First-principles data

compound  symmetry  theory  result
NbRuPt  Cmcm  r2SCAN  plasma energy ħω_p 4.80 eV; RMS Fermi velocity 3.92 ×10⁵ m/s; interconnect figure of merit ρλ 9.84 ×10⁻¹⁶ Ω m²; smallest intraband plasma frequency 3.97 eV; largest principal value of ω_p 5.51 eV; resistivity–mean free path product along the best axis 7.77 ×10⁻¹⁶ Ω m²
Sc4Rh12P  Im-3m  r2SCAN  plasma energy ħω_p 4.16 eV; RMS Fermi velocity 3.30 ×10⁵ m/s; interconnect figure of merit ρλ 10.6 ×10⁻¹⁶ Ω m²
Sc2HfNi3  Cmmm  r2SCAN  plasma energy ħω_p 5.23 eV; RMS Fermi velocity 4.78 ×10⁵ m/s; interconnect figure of merit ρλ 9.04 ×10⁻¹⁶ Ω m²; smallest intraband plasma frequency 4.66 eV; largest principal value of ω_p 5.55 eV; resistivity–mean free path product along the best axis 8.26 ×10⁻¹⁶ Ω m²
Ba2Ag3ZnAl4  P-4m2  r2SCAN  plasma energy ħω_p 4.46 eV; RMS Fermi velocity 5.34 ×10⁵ m/s; interconnect figure of merit ρλ 14.3 ×10⁻¹⁶ Ω m²; smallest intraband plasma frequency 3.74 eV; largest principal value of ω_p 4.78 eV; resistivity–mean free path product along the best axis 11.7 ×10⁻¹⁶ Ω m²
ErPt2Si  Pnma  r2SCAN  plasma energy ħω_p 2.91 eV; RMS Fermi velocity 3.97 ×10⁵ m/s; interconnect figure of merit ρλ 24.3 ×10⁻¹⁶ Ω m²; smallest intraband plasma frequency 2.34 eV; largest principal value of ω_p 3.17 eV; resistivity–mean free path product along the best axis 20.0 ×10⁻¹⁶ Ω m²
ZrVAs  I4/mmm  r2SCAN  plasma energy ħω_p 3.46 eV; RMS Fermi velocity 3.79 ×10⁵ m/s; interconnect figure of merit ρλ 17.1 ×10⁻¹⁶ Ω m²; smallest intraband plasma frequency 3.04 eV; largest principal value of ω_p 3.65 eV; resistivity–mean free path product along the best axis 15.3 ×10⁻¹⁶ Ω m²
MgPtAgZn  F-43m  r2SCAN  plasma energy ħω_p 8.13 eV; RMS Fermi velocity 11.6 ×10⁵ m/s; interconnect figure of merit ρλ 8.76 ×10⁻¹⁶ Ω m²
Mg2Ni5Si4  Fmmm  r2SCAN  plasma energy ħω_p 4.25 eV; RMS Fermi velocity 5.04 ×10⁵ m/s; interconnect figure of merit ρλ 15.3 ×10⁻¹⁶ Ω m²; smallest intraband plasma frequency 2.80 eV; largest principal value of ω_p 5.77 eV; resistivity–mean free path product along the best axis 9.44 ×10⁻¹⁶ Ω m²